{"formula": "NbIr3In2", "sg": "P4/mmm", "xc": "r2SCAN", "mean Bader charge (Nb) [e]": 1.41, "mean Bader charge (Ir) [e]": -1.02, "mean Bader charge (In) [e]": 0.82}
{"formula": "InCs2P", "sg": "Amm2", "xc": "r2SCAN+rVV10", "mean Bader charge (Cs) [e]": 0.68, "mean Bader charge (In) [e]": -0.01, "mean Bader charge (P) [e]": -1.34}
{"formula": "BeRb4As2", "sg": "R-3m", "xc": "r2SCAN+rVV10", "mean Bader charge (Rb) [e]": 0.73, "mean Bader charge (Be) [e]": 1.45, "mean Bader charge (As) [e]": -2.18}
{"formula": "InY4Ge3", "sg": "Pmm2", "xc": "r2SCAN", "mean Bader charge (Y) [e]": 1.54, "mean Bader charge (In) [e]": -1.35, "mean Bader charge (Ge) [e]": -1.61}
{"formula": "Pt3SrSi", "sg": "C2/m", "xc": "r2SCAN", "mean Bader charge (Sr) [e]": 1.41, "mean Bader charge (Pt) [e]": -0.94, "mean Bader charge (Si) [e]": 1.43}
{"formula": "Cs2Hg3F8", "sg": "C2/m", "xc": "r2SCAN", "mean Bader charge (Cs) [e]": 0.94, "mean Bader charge (Hg) [e]": 1.30, "mean Bader charge (F) [e]": -0.72}
{"formula": "B20 NiSi", "xc": "r2SCAN", "mean Bader charge (Ni) [e]": -0.35, "mean Bader charge (Si) [e]": 0.35}
{"formula": "LaPd3Ga9", "sg": "C2/m", "xc": "r2SCAN", "mean Bader charge (La) [e]": 1.44, "mean Bader charge (Pd) [e]": -0.69, "mean Bader charge (Ga) [e]": 0.07}
{"formula": "YAuZn11", "sg": "C2/m", "xc": "r2SCAN", "mean Bader charge (Y) [e]": 1.64, "mean Bader charge (Au) [e]": -1.08, "mean Bader charge (Zn) [e]": -0.05}
{"formula": "GaRu4Zr2Sc", "sg": "R-3m", "xc": "r2SCAN", "mean Bader charge (Sc) [e]": 1.51, "mean Bader charge (Zr) [e]": 1.54, "mean Bader charge (Ru) [e]": -1.20, "mean Bader charge (Ga) [e]": 0.21}
{"formula": "Ca2GeSe3", "sg": "Immm", "xc": "r2SCAN+rVV10", "mean Bader charge (Ca) [e]": 1.48, "mean Bader charge (Ge) [e]": 0.77, "mean Bader charge (Se) [e]": -1.25}
{"formula": "GaPbKTe3", "sg": "Cmcm", "xc": "r2SCAN+rVV10", "mean Bader charge (K) [e]": 0.81, "mean Bader charge (Pb) [e]": 0.78, "mean Bader charge (Ga) [e]": 0.64, "mean Bader charge (Te) [e]": -0.74}
{"formula": "CeAgLiCl6", "sg": "P-31c", "xc": "r2SCAN+rVV10", "mean Bader charge (Li) [e]": 0.91, "mean Bader charge (Ag) [e]": 0.71, "mean Bader charge (Ce) [e]": 2.20, "mean Bader charge (Cl) [e]": -0.64}
{"formula": "anhydrous carnotite (VUKO6)", "xc": "r2SCAN", "mean Bader charge (K) [e]": 0.91, "mean Bader charge (U) [e]": 3.05, "mean Bader charge (V) [e]": 2.28, "mean Bader charge (O) [e]": -1.04}
{"formula": "CrKRbO4", "sg": "P2_1/m", "xc": "r2SCAN", "mean Bader charge (Rb) [e]": 0.90, "mean Bader charge (K) [e]": 0.86, "mean Bader charge (Cr) [e]": 2.15, "mean Bader charge (O) [e]": -0.98}
{"formula": "Sc2LiNaF8", "sg": "Cmmm", "xc": "r2SCAN", "mean Bader charge (Na) [e]": 0.90, "mean Bader charge (Li) [e]": 0.93, "mean Bader charge (Sc) [e]": 2.25, "mean Bader charge (F) [e]": -0.79}
{"formula": "BiSc2N", "sg": "P4/nmm", "xc": "r2SCAN", "mean Bader charge (Sc) [e]": 1.71, "mean Bader charge (Bi) [e]": -1.52, "mean Bader charge (N) [e]": -1.89}
{"formula": "Cu3Ge", "sg": "Pm-3m", "xc": "r2SCAN", "mean Bader charge (Cu) [e]": 0.04, "mean Bader charge (Ge) [e]": -0.11}
{"formula": "Al9Rh2Ca", "sg": "I4_1/amd", "xc": "r2SCAN", "mean Bader charge (Ca) [e]": 1.36, "mean Bader charge (Rh) [e]": -4.35, "mean Bader charge (Al) [e]": 0.82}
{"formula": "Co5Sc2GeB2", "sg": "P4/mbm", "xc": "r2SCAN", "mean Bader charge (Sc) [e]": 1.54, "mean Bader charge (Co) [e]": -0.35, "mean Bader charge (Ge) [e]": -0.20, "mean Bader charge (B) [e]": -0.57}
{"formula": "Cs3GeSe3", "sg": "C2/m", "xc": "r2SCAN+rVV10", "mean Bader charge (Cs) [e]": 0.78, "mean Bader charge (Ge) [e]": 0.78, "mean Bader charge (Se) [e]": -1.04}
{"formula": "Ga3Pd12W", "sg": "P4/mmm", "xc": "r2SCAN", "mean Bader charge (W) [e]": 1.19, "mean Bader charge (Pd) [e]": -0.26, "mean Bader charge (Ga) [e]": 0.66}
{"formula": "ScLa2K3Se6", "sg": "C2/m", "xc": "r2SCAN+rVV10", "mean Bader charge (K) [e]": 0.80, "mean Bader charge (La) [e]": 1.85, "mean Bader charge (Sc) [e]": 1.84, "mean Bader charge (Se) [e]": -1.32}
{"formula": "Pd3Ca2Ge", "sg": "R-3m", "xc": "r2SCAN", "mean Bader charge (Ca) [e]": 1.35, "mean Bader charge (Pd) [e]": -0.79, "mean Bader charge (Ge) [e]": -0.32}
{"formula": "Ca4AsNSe", "sg": "I4mm", "xc": "r2SCAN", "mean Bader charge (Ca) [e]": 1.43, "mean Bader charge (As) [e]": -2.11, "mean Bader charge (N) [e]": -2.02, "mean Bader charge (Se) [e]": -1.58}
{"formula": "C15H12N4", "sg": "P-1", "xc": "r2SCAN+rVV10", "mean Bader charge (C) [e]": 0.28, "mean Bader charge (H) [e]": 0.07, "mean Bader charge (N) [e]": -1.26}
{"formula": "Sn5Ru2Sc4", "sg": "P2/m", "xc": "r2SCAN", "mean Bader charge (Sc) [e]": 1.48, "mean Bader charge (Ru) [e]": -1.54, "mean Bader charge (Sn) [e]": -0.57}
{"formula": "Ga3RhSc2", "sg": "Fmmm", "xc": "r2SCAN", "mean Bader charge (Sc) [e]": 1.54, "mean Bader charge (Rh) [e]": -1.42, "mean Bader charge (Ga) [e]": -0.55}
{"formula": "CoRbBr3", "sg": "P6_3/mmc", "xc": "r2SCAN+U+rVV10", "mean Bader charge (Rb) [e]": 0.87, "mean Bader charge (Co) [e]": 1.13, "mean Bader charge (Br) [e]": -0.67}
{"formula": "PdSbO4", "sg": "P2/c", "xc": "r2SCAN", "mean Bader charge (Pd) [e]": 1.40, "mean Bader charge (Sb) [e]": 3.02, "mean Bader charge (O) [e]": -1.11}
{"formula": "Ir2ScY", "sg": "Fm-3m", "xc": "r2SCAN", "mean Bader charge (Y) [e]": 1.68, "mean Bader charge (Sc) [e]": 1.65, "mean Bader charge (Ir) [e]": -1.66}
{"formula": "SrLa4Se5", "sg": "C2/m", "xc": "r2SCAN+rVV10", "mean Bader charge (Sr) [e]": 1.43, "mean Bader charge (La) [e]": 1.55, "mean Bader charge (Se) [e]": -1.53}